{"compound": "monoclinic Ba₂Pd₆ZnBi", "space_group": "C2/m, #12", "method": "r²SCAN", "Bader volume averaged over Ba sites [Å³]": 27.3, "Bader volume averaged over Pd sites [Å³]": 22.7, "Bader volume averaged over Zn sites [Å³]": 15.7, "Bader volume averaged over Bi sites [Å³]": 27.7}
{"compound": "tetragonal BaZnBiAs", "space_group": "I4/mmm, #139", "method": "r2SCAN+rVV10", "unscreened free-carrier plasma energy ħω_p [eV]": 4.06, "smallest principal value of unscreened ħω_p [eV]": 1.14, "first (lowest) plasmon energy [eV]": 12.21, "opaque-surface solar absorptance α_sol [%]": 50, "daylight transmission at 10 nm thickness [%]": 58, "spectral width of the hyperbolic regime [eV]": 1.16}
{"compound": "monoclinic Sr₂LaIn₂Sb₄", "space_group": "C2/m, #12", "method": "r2SCAN+rVV10", "density of states at the Fermi energy [per eV per atom]": 0.48}
{"compound": "monoclinic LiBi₃Si₂O₉", "space_group": "P2₁/c, #14", "method": "r²SCAN", "formation energy per atom [eV/atom]": -2.07}